| compound | symmetry | functional | result |
|---|---|---|---|
| orthorhombic ScRhGe (scandium rhodium germanide) | No. 62 | r2SCAN meta-GGA | conventional cell volume 199.7 Å³; number of atoms in the cell 12 |
| orthorhombic In2GaSb3 (indium gallium antimonide) | No. 44 | PET-OMAD-S+D3(BJ) (machine-learned potential) | unit cell volume 375.5 Å³; number of formula units Z 2 |
| triclinic Na3BaAcO4 (sodium barium actinium oxide) | No. 1 | r2SCAN meta-GGA | unit cell volume 321.5 Å³; number of formula units Z 2; volume per atom 17.86 Å³ |
| orthorhombic intermetallic CoNi5 | No. 65 | SevenNet-l3i5 (machine-learned potential) | unit-cell volume 129.7 Å³; number of formula units Z 2 |
| tetragonal ScZrGe2As2 | No. 99 | DFT (PBEsol) | unit-cell volume 110.9 Å³; number of atoms in the cell 6 |
| tetragonal ZrTiNi4Si4 (zirconium titanium nickel silicide) | No. 123 | r2SCAN meta-GGA | cell volume 131.8 Å³; number of formula units Z 1; volume per atom 13.18 Å³ |
| monoclinic Hf(TeO3)2 | No. 14 | DFT (PBE) | unit-cell volume (Z = 2) 344.9 Å³ |
| cubic Hf3TaCN3 | No. 221 | r2SCAN meta-GGA | cell volume 92.26 Å³; number of formula units Z 1 |
| Cd5Zn2Se2Te5 | R3m | Stillinger-Weber (force field) | volume of the unit cell (hexagonal axes, Z = 3) 1278 Å³ |
| rhombohedral Hg3O2 (mercury oxide) | No. 155 | r2SCAN+D4 | conventional cell volume (hexagonal axes, Z = 3) 285.6 Å³ |
| wurtzite-stannite Ag2ZnSiS4 | - | HSE06 hybrid DFT | conventional cell volume (Z = 2) 336.6 Å³; volume per atom 21.04 Å³ |
| kesterite Ag2ZnSnS4 | - | PBEsol+D3(BJ) | unit cell volume 352.3 Å³; number of atoms in the cell 16; volume per atom 22.02 Å³ |
| monoclinic intermetallic Pd7AuAl8 | No. 8 | SG4 | cell volume 488.1 Å³; number of formula units Z 2 |
| BC2P | P2221 | MACE-MPA-0 (machine-learned potential) | unit cell volume 66.52 Å³; number of atoms in the cell 8 |
| trigonal GePb8C3 | No. 156 | mBEEF | cell volume (12 atoms) 326.2 Å³ |
| triclinic Mo9Ge (molybdenum germanide) | No. 2 | r2SCAN meta-GGA | volume of the conventional unit cell 155.5 Å³; number of atoms in the cell 10 |
| cubic intermetallic Mn3Pt12Ga | No. 229 | r2SCAN meta-GGA | unit cell volume (Z = 2) 478.4 Å³; volume per atom 14.95 Å³ |
| trigonal Ca3TeSe2 | No. 164 | r2SCAN+rVV10 | unit cell volume 166.4 Å³; number of atoms in the cell 6 |
| tetragonal Ga2AlAsSb2 | No. 119 | HSE06 hybrid DFT | unit-cell volume (Z = 2) 259.6 Å³ |
| beta-Ge3N4 | P63/m | DFT (PBE) | unit cell volume 180.0 Å³; number of atoms in the cell 14 |
| rhombohedral InGaO3 (indium gallium oxide) | No. 161 | SevenNet-l3i5+D3(BJ) (machine-learned potential) | unit-cell volume (hexagonal axes) 338.6 Å³; number of formula units Z 6 |
| β-Lu2Si2O7 | - | DFT (PBE) | cell volume 284.9 Å³; number of atoms in the cell 22 |
| monoclinic Na2ZnGe2S6 | No. 9 | DFT-LDA | volume of the unit cell (44 atoms) 953.5 Å³ |
| trigonal Mo2PoO8 | No. 164 | r2SCAN+D4 | unit-cell volume 168.4 Å³; number of atoms in the cell 11 |